First-principles data

| Compound | Symmetry | Functional | Result |
|---|---|---|---|
| IrPt₄Al₇ | P2/m | PET-OMAD-S (machine-learned potential) | unit cell volume (12 atoms) 203.2 Å³ |
| PdCuSb₂ | P3̄m1 | WC | volume of the conventional unit cell (Z = 1) 80.08 Å³ |